First-principles data

Task: estimate the r²SCAN+rVV10 result for Mg2ZrI6 (magnesium zirconium iodide) [P3m1, trigonal].
Answer: net magnetic moment 0.00 μB per formula unit

Task: estimate the r²SCAN+rVV10 result for CdPtO4H2 [C2/c, monoclinic].
Answer: magnetic moment per formula unit 0.00 μB

Q: What does r²SCAN+rVV10 give for NiCr2Te2 (nickel chromium telluride) [Ibam, orthorhombic]?
A: The total magnetic moment is 0.00 μB/formula unit.

Q: What does DFT-r2SCAN give for inverse Heusler CoFe2Si [F-43m, cubic]?
A: The magnetic moment is 5.22 μB/formula unit.